{"formula": "SbSiTe3", "sg": "R-3", "case": "for T = 600 K", "xc": "r²SCAN+rVV10", "frequency below which heat is carried (50%) [cm-1]": 27, "frequency below which heat is carried (90%) [cm-1]": 70}
{"formula": "CoIr", "sg": "P4/mmm", "xc": "DFT (r2SCAN)", "electrons per atom (filled shells, Co 3d)": 7.6, "band centre from the Fermi level (filled shells, Co 3d) [eV]": -2.94, "electrons per atom (filled shells, Ir 5d)": 8.0, "band centre from the Fermi level (filled shells, Ir 5d) [eV]": -3.58}
{"formula": "LaPt3S4", "sg": "Pm-3n", "xc": "hybrid DFT (HSE06)", "calculated band gap with spin-orbit coupling [eV]": 0.00}
{"formula": "Sr3Zn3Si", "sg": "C2/m", "xc": "DFT (r2SCAN)", "width of hyperbolic range [eV]": 0.00, "mean interband ε2 from 800 to 2500 nm": 25}
{"formula": "BaPt3Ge2", "sg": "C2/m", "xc": "DFT (r2SCAN)", "electrons per atom (filled shells, Ge 4p)": 3.0, "band centre from the Fermi level (filled shells, Ge 4p) [eV]": -4.06}
{"formula": "TiCoGa5", "sg": "P4/mmm", "xc": "DFT (r2SCAN)", "resistivity at 300 K [μΩ cm]": 19.0}
{"formula": "C20H16FeN6O10", "sg": "P-1", "xc": "r²SCAN+rVV10", "net magnetic moment [μB per atom]": 0.08}
{"formula": "FePt2Ni", "sg": "P4/mmm", "case": "(001)-plane biaxial strain: +1%", "xc": "r²SCAN+rVV10", "net magnetic moment [μB per atom]": 1.29}
{"formula": "KErP2S7", "sg": "P21/c", "xc": "hybrid DFT (HSE06)", "electronic permittivity": 4.41, "refractive index": 2.10, "birefringence": 0.253, "reflectance below the gap": 0.126, "electronic polarisability [Å³ per formula unit]": 33.7}
{"formula": "TaPtSe3Te", "sg": "Cm", "case": "(100)-plane biaxial strain: +1%", "xc": "rev-vdW-DF2", "density of states within about 0.2 eV of the Fermi level [states/eV per atom]": 0.571, "energy relative to the unstrained cell [meV/atom]": 1.724, "mean in-plane stress, positive in tension [GPa]": 1.159}
{"formula": "Zr2AuZn", "sg": "Amm2", "xc": "DFT (r2SCAN)", "states at the Fermi level per eV per atom of its element (Zr 4d)": 1.35, "states at the Fermi level per eV per atom of its element (Au 5d)": 0.14, "states at the Fermi level per eV per atom of its element (Zn 3d)": 0.023}
{"formula": "Co8Ge", "sg": "I4/mmm", "case": "(110) surface", "xc": "DFT (r2SCAN)", "surface energy [J/m²]": 1.96}
{"formula": "SrHfO3–BaTiO3 heterointerface on a (001) SrHfO3 substrate", "xc": "a dielectric-dependent hybrid + SOC", "hole barrier from the first layer into the second [eV]": -0.924, "calculated first layer's gap [eV]": 6.437, "calculated second layer's gap [eV]": 3.042}
{"formula": "P2/c MgWO4(010) on Pnma GeSe(100)", "xc": "r²SCAN+rVV10 with HSE06 band edges", "valence offset (film less substrate) [eV]": -2.88, "conduction offset (film less substrate) [eV]": 0.600}
{"formula": "Bi2NiMnO6", "sg": "R3", "xc": "hybrid DFT (HSE06)", "calculated least direct gap [eV]": 2.34, "calculated band gap with spin-orbit coupling [eV]": 2.11}
{"formula": "LuHBrI", "sg": "P-3m1", "case": "P-3m1-ordered, unlike-pair fraction 25%", "xc": "PET-OMat-S (machine-learned potential)", "remark": "doubtful: it includes the strain energy of another functional's geometry", "energy relative to the P-3m1 order with 10% unlike pairs [meV/atom]": 0.460}